First-principles data

* In$_2$Ti$_4$CN [P-3m1]: isotropic Eliashberg theory in PBEsol superconducting transition temperature from isotropic Eliashberg theory 0.0 K
* BaMg4 [I4/mmm]: DFT-LDA mean density of states in a window of roughly ±0.2 eV centred on E$_F$ 0.847 states/eV per atom
* rubidium lithium molybdenum oxide RbLiMoO$_4$ [I-4]: r2SCAN meta-GGA calculated band gap E$_g$ 4.97 eV
* KBPO$_4$F [Cc]: HSE06 hybrid DFT calculated direct gap E$_g$^dir 8.24 eV
* CsPaF6 [P-31c]: r2SCAN meta-GGA magnetization M 0.00 μB/atom
* Pd-Pt-Bi compound PdPtBi$_2$ [P-3m1]: r2SCAN meta-GGA electron-phonon resistivity at room temperature along the direction of highest conductivity 11.79 μΩ·cm, maximum-to-minimum directional resistivity ratio 1.54, r2SCAN electron-phonon resistivity at 77 K in the Ziman approximation 2.94 μΩ·cm, r2SCAN phonon-limited TCR at room temperature 0.34 % per K, r2SCAN Drude scattering time τ at room temperature 7.8 fs, Drude plasma frequency calculated with r2SCAN 6.84 eV
* sodium scandium sulfide NaScS$_2$ [R-3m], start: r²SCAN: G₀W₀@r²SCAN lowest direct E$_g$^QP (G0W0 from r2SCAN) 4.36 eV, direct QP gap minus fundamental QP gap (G_0W_0 from r2SCAN) 0.95 eV
* lithium silver telluride LiAgTe [Pnma]: r²SCAN with spin-orbit coupling signed inversion gap at the r2SCAN level (positive if normal, negative if inverted) 0.92 eV
* Rb2Ba2BiI3 [R-3m]: HSE06 hybrid DFT calculated direct gap E$_g$^dir 1.76 eV
* manganese fluoride MnF$_3$ [C2/c], double counting: following, kelvin: 600: PBEsol+DMFT at 600 K magnetic-ion character at the poorer band edge in DMFT, set to 0 if gapless or if a wide band determines the gap 79 %
* Pb2TeSe [P4/mmm]: MACE-MPA-0 (machine-learned potential) alloy formation enthalpy from the Fm-3m parent compounds PbTe and PbSe 35.94 meV/atom
* layered perovskite MgK$_2$F$_4$: HSE06 hybrid DFT calculated band gap E$_g$ 8.76 eV